DFT results

When Ca on Hf's site next to interstitial Li in monoclinic HfO2 in P21/c is calculated with PBE0, the binding energy (positive if they attract) (Ca_Hf(-2) + Li_i(+1) → Ca_Hf–Li_i(-1)) is 0.78 eV.
When the Si_i-Au_Si associate in diamond cubic silicon is calculated with HSE06 (remark: Au_Si–Si_i(0) has rearranged away from the named sites), the binding energy (positive if they attract) (between neutral defects) is 3.13 eV.
When the O_i-O_i associate in sapphire (alumina) is calculated with r2SCAN (remark: O_i–O_i(-4) may not be converged), the binding energy (positive if they attract) (O_i(-2) + O_i(-2) → O_i–O_i(-4)) is 0.09 eV.